Q: What does r2SCAN with spin–orbit coupling give for electrons in hexagonal RbZnF3 (P63/mmc)?
A: The Seebeck coefficient (1e+18 cm⁻³ doping, 300 K) is -394 uV/K, the Seebeck coefficient (1e+19 cm⁻³ doping, 300 K) is -202 uV/K and the Seebeck coefficient (1e+20 cm⁻³ doping, 300 K) is -66 uV/K.